- MgBe3Te4 (Pmn21): r2SCAN+rVV10 formation energy per atom -0.56 eV per atom